ZrRuAs [P-62m] by r2SCAN meta-GGA -> volume of the unit cell 147.7 Å³, number of formula units Z 3
SrMg2H6 [P-31m] by DFT (PBEsol) -> volume of the conventional unit cell 115.1 Å³, number of formula units Z 1, volume per atom 12.79 Å³
GeSi5 [P2/c] by r2SCAN meta-GGA -> cell volume V (12 atoms) 246.4 Å³, volume per atom 20.53 Å³
orthorhombic zinc metagermanate [Pnma] by r2SCAN meta-GGA -> cell volume V (Z = 4) 186.2 Å³
BaSrPd2P2 [P-3m1] by r2SCAN meta-GGA -> unit-cell volume 139.3 Å³, number of atoms in the cell 6, volume per atom 23.21 Å³
rhombohedral Ga4P3Sb [R3m] by r2SCAN meta-GGA -> conventional cell volume (hexagonal axes, 24 atoms) 533.9 Å³, volume per atom 22.25 Å³
trigonal As2BiTe3 [P-3m1] by r2SCAN+D3(BJ) -> unit-cell volume 346.1 Å³, number of atoms in the cell 12
hexagonal In2Lu6Pd [P-62m] by DFT (PBEsol) -> unit cell volume 224.3 Å³, number of formula units Z 1, volume per atom 24.93 Å³